Calculated properties

VSc6O12(21-34) surface in R-3, outermost layer ScO3, subsurface Sc4VO6 / r²SCAN / surface energy: 1.04 J/m²
Ga2BaSi4(100) surface in Cmc21 / r²SCAN / surface energy: 1.01 J/m²
CaPtAl in Pnma, (100) surface, 14.2 Å film / GGA-PBEsol / surface energy: 1.34 J/m²
Mg4ScRh5 in P4/mmm, (110) surface, 6.6 Å film / r²SCAN / surface energy: 1.77 J/m²